Simulation summary

UP₂S₆ in P4₂/m, No. 84; r2SCAN+rVV10; conventional cell volume (18 atoms) 455.0 Å³
barium lutetium neptunium oxide Ba₂LuNpO₆ in Fm3̄m, No. 225; r2SCAN+U; conventional cell volume 646.4 Å³; number of atoms in the cell 40
zinc-blende gallium bismuthide; r²SCAN; conventional cell volume 256.5 Å³; number of formula units Z 4; volume per atom 32.06 Å³
V₆GaNi intermetallic in Pm3̄, No. 200; MACE-MPA-0 (machine-learned potential); conventional cell volume 104.9 Å³; number of atoms in the cell 8
Al₂InB₂As₅ in Cm, No. 8; HSE; conventional cell volume 394.0 Å³; number of formula units Z 2
magnesium zinc telluride Mg₂ZnTe₃ in P6₃/mcm, No. 193; GGA-PBEsol; conventional cell volume (Z = 2) 324.8 Å³
tantalum rhodium selenide Ta₆RhSe₂ in I4/mmm, No. 139; rev-vdW-DF2; conventional cell volume 328.0 Å³; number of formula units Z 2; volume per atom 18.22 Å³
V11Fe in Immm; GGA-PBEsol; conventional cell volume (24 atoms) 302.3 Å³
ScYSbF in I4/mmm, No. 139; r2SCAN+rVV10; conventional cell volume (16 atoms) 324.8 Å³; volume per atom 20.30 Å³
zirconium tin telluride ZrSnTe₄ in Cmc2₁, No. 36; r2SCAN+rVV10; conventional cell volume (24 atoms) 767.8 Å³
silver indium gallium oxide Ag₂InGaO₄ in C2/m, No. 12; MACE-MPA-0 (machine-learned potential); conventional cell volume 223.7 Å³; number of atoms in the cell 16; volume per atom 13.98 Å³
LiTaIrGa in F-43m; HSE; conventional cell volume (Z = 4) 227.8 Å³; volume per atom 14.24 Å³